## monazite-type calcium selenate
DFT (r2SCAN) results
Fröhlich coupling constant α for electrons: 2.92
polaron binding energy for electrons: 152 meV
m*_pol (electron): 1.0 m₀
average energy of the polar longitudinal-optic modes: 50 meV

## Sc2WMoC3 (space group Cm)
DFT (r2SCAN) results
NN Mo–C separation: 2.04 Å
NN W–C separation: 2.04 Å
NN Sc–C separation: 2.29 Å

## Na2PbI4 (space group Cmmm), +2.4% biaxial strain in the (001) plane
DFT (r2SCAN) results
lowest optical phonon frequency at Γ (imaginary shown as negative): 33.65 1/cm
orientationally averaged electronic relative permittivity εr,∞: 3.848
polarization-averaged long-wavelength refractive index: 1.962

## CuAlSe2 (space group P42/m)
DFT (PBEsol) results
lowest optical phonon frequency at Γ (imaginary shown as negative): 35.44 1/cm

## Ti2Nb2CN3 (space group Imm2)
RPA@r2SCAN results
E_f: -1.29 eV/atom

## ZnHfN2 (space group P3m1)
hybrid DFT (HSE06) results
average volume per atom: 12.1 Å3/atom

## Nb2In5 (space group P4/mbm), (100) face, 5.0 Å film
hybrid DFT (HSE06) results
theoretical band gap: 0.00 eV

## Sr2Sb2O2Se3 (space group C2/m)
DFT (r2SCAN) results
number of electrons in occupied 4p states per Se atom: 4.8
DOS-weighted average of E − E_VBM over occupied Se 4p states: -2.71 eV

## Zr2AgGa3 (space group Cm)
DFT (r2SCAN) results
unscreened Drude plasma frequency ħω_p: 3.14 eV
minimum principal-axis bare plasma energy ħω_p,min: 2.59 eV
lowest plasmon energy: 15.05 eV
absorptance averaged over the solar spectrum in the opaque limit: 47 %
VLT (10 nm film): 23 %
spectral extent of optical hyperbolicity: 0.00 eV

## La3AuO6 (space group P2/m), at 300 K
DFT (r2SCAN) results
CV per unit volume: 2.23 MJ/(m³ K)
cubic-to-harmonic force ratio in percent at classical thermal displacements: 15

## BaCu2SnS4 (barium copper tin sulfide) (space group P3_121), inner-shell 3d5/2 electrons of Ba atoms
hybrid DFT (HSE06) results
binding energy with respect to the top of the valence band: 775.41 eV

## Ni2AgGa2 (space group P4/mbm)
DFT (r2SCAN) results
NN Ni–Ga separation: 2.44 Å
first-neighbor distance r(Ag–Ag): 2.72 Å

## PtS (space group P42/mmc), N on S's site
r2SCAN with HSE06 band edges results
number of singly occupied orbitals in the +1 charge state: 0.00
number of singly occupied orbitals in the 0 charge state: 1
number of singly occupied orbitals in the -1 charge state: 0.00

## K2CaCoF6 (space group P2/m)
r2SCAN+U results
theoretical band gap: 3.99 eV

## Zr2Bi (space group I4/mmm)
DFT (r2SCAN) results
Fermi-level density of states: 0.64 per eV per atom

## IrSiS (space group P2_1/c), Si vacancy, in the growth that favours it most
r2SCAN with HSE06 band edges results
remark: further charges may be stable
formation energy with the Fermi level at midgap: 3.35 eV

## InAlB2N4 (space group I-42m)
DFT (PBEsol) results
G_Hill: 142.0 GPa
Young's modulus (Voigt–Reuss–Hill average): 356.1 GPa
C11: 354.6 GPa
C12: 177.2 GPa
C13: 166.0 GPa

## SrEuCu2S2F2 (space group P4mm)
DFT (r2SCAN) results
zz component of the Sr electric-field-gradient tensor in its principal axis system: -0.24 ×10²¹ V/m²
EFG asymmetry parameter η at the Sr site: 0.00
absolute value of the nuclear quadrupole coupling constant of strontium: 1.78 MHz
maximum strontium nuclear quadrupole resonance (NQR) frequency: 0.296 MHz
zz component of the Eu electric-field-gradient tensor in its principal axis system: 0.21 ×10²¹ V/m²
EFG asymmetry parameter η at the Eu site: 0.00

## MgCd4Se5 (space group I-4), Nd replacing Cd
hybrid DFT (HSE06) results
remark: 4f levels left out
(+1/0) CTL above the VBM: 1.92 eV
(+1/0) CTL below the CBM: 0.02 eV

## Fe2CoPt3 (space group Cmmm)
DFT (PBEsol) results
E_f: -0.16 eV/atom

## YbPdCu4 (space group F-43m)
DFT (r2SCAN) results
real dielectric function ε1(633 nm): -6.7
imaginary permittivity ε″ at 633 nm: 14

## Zn2SeS (space group P3m1), temperature: 300, mass of: Zn, mass: 112.4
Boltzmann equation in r2SCAN+rVV10, with Zn's mass set to 112.4 results
r2SCAN Boltzmann-transport lattice thermal conductivity κ_lat at 300 K, averaged over x, y and z, with the mass of one element artificially changed: 25.47 W/m-K
largest eigenvalue of κ_lat (r2SCAN, phonon BTE, T = 300 K, one element's mass altered): 27.24 W/m-K
lowest directional κL at 300 K (r2SCAN, phonon BTE, mass of one element altered): 24.59 W/m-K
lattice thermal conductivity anisotropy κ_max/κ_min at 300 K with one element's mass changed (BTE, r2SCAN): 1.11
direction-averaged κL at 300 K without isotope scattering (r2SCAN phonon BTE, modified atomic mass for one element): 27.23 W/m-K
mean phonon Γ/ω at 300 K (r2SCAN BTE, atomic mass of one species altered): 1.68 %

## MgCdSi2P4 (space group I-4), hole carriers
HSE06 + SOC results
thermopower at 300 K for a doping level of 1e+18 cm⁻³: 494 μV K⁻¹
thermopower at 300 K for a doping level of 1e+19 cm⁻³: 317 μV K⁻¹
thermopower at 300 K for a doping level of 1e+20 cm⁻³: 212 μV K⁻¹
thermopower at 300 K for a doping level of 1e+21 cm⁻³: 110 μV K⁻¹

## tavorite LiCr(PO4)F
r2SCAN+U results
zz component of the F electric-field-gradient tensor in its principal axis system: 9.88 ×10²¹ V/m²
EFG asymmetry parameter η at the F site: 0.75

## amorphous Ti47Zr27Al26
DFT (r2SCAN) results
remark: a learned potential made the glass; some cells are partly ordered
constant-volume specific heat (harmonic approximation, 500 K): 0.447 J/g·K
constant-volume specific heat (harmonic approximation, 600 K): 0.451 J/g·K

## PbSnTe2 (space group R-3m)
HSE06 + SOC results
intrinsic charge-carrier density (ni, 300 K): 2e+17 cm⁻³
intrinsic charge-carrier density (ni, 600 K): 2.2e+18 cm⁻³
intrinsic charge-carrier density (ni, 900 K): 9.9e+18 cm⁻³

## LuFe2B2 (space group I4/mmm)
DFT (r2SCAN) results
logarithmic volume derivative of the magnetic moment: 0.99
bulk modulus under hydrostatic loading: 194 GPa

## Ag2ScAlSe4 (space group Pmn21)
r2SCAN+rVV10 results
constant-volume specific heat capacity at 298 K: 0.310 J/g·K

## Ag3InAl2Se6 (space group I-4), at 4 GPa
hybrid DFT (HSE06) results
theoretical smallest direct gap: 1.954 eV

## Ba4SrInGa5 (space group P-6m2)
DFT (r2SCAN) results
unscreened Drude plasma frequency ħω_p: 2.37 eV
minimum principal-axis bare plasma energy ħω_p,min: 2.01 eV
lowest plasmon energy: 10.06 eV
absorptance averaged over the solar spectrum in the opaque limit: 48 %
VLT (10 nm film): 28 %
spectral extent of optical hyperbolicity: 0.00 eV

## YCu3Rh4O12 (space group Im-3)
DFT (r2SCAN) results
NN Cu–O separation: 1.88 Å
NN Rh–O separation: 2.00 Å
NN Y–O separation: 2.56 Å

## Sc2S3 (discandium trisulfide) (space group C2/c)
DFT (PBEsol) results
theoretical smallest direct gap: 0.990 eV
measured: Sc2S3 (Fddd): band gap = 2.8 eV